magnesium germanium nitride (MgGeN2) (R-3m)
functional: r2SCAN
magnetic moment: 0.00 μ_B/atom